r2SCAN+U with independent particles and r2SCAN+U's gap, at long wavelengths run on orthorhombic lutetium copper oxide (LuCuO3) (space group Pbcm) finished: long-wave birefringence by independent particles = 0.593, long-wave refractive index by independent particles = 2.81
r2SCAN with independent particles and HSE06's gap, at long wavelengths run on NaNbO2 (space group P63/mmc) finished: long-wave birefringence by independent particles = 0.938, long-wave refractive index by independent particles = 2.70